DFT results

At the r2SCAN+rVV10 level, C₁₅H₁₄ClCuN₃O₆ (P1̄, No. 2) shows a magnetization M of 0.00 Bohr magnetons per atom.
According to DFT (r2SCAN), Mg₂O₅Te (C2/c, No. 15) (at 600 K) has a 50% quantile of the κL-weighted phonon frequency distribution for a 100 nm grain size of 97 cm⁻¹ and a 90% quantile of the κL-weighted phonon frequency distribution for a 100 nm grain size of 331 cm⁻¹.
At the r2SCAN+rVV10 level, Ba₃BiLaS₆ (R3̄c, No. 167) shows a dE_g/dP of -37.3 meV/GPa, a calculated dE_g/d ln V of 1.82 eV, a calculated derivative of the smallest direct gap with respect to ln V of 1.82 eV and a bulk modulus under hydrostatic loading of 48.7 GPa.
At the rev-vdW-DF2 level, CHf₂N(001) surface (I4₁/amd, No. 141) (9.1 Å film) shows a WF of 3.12 eV.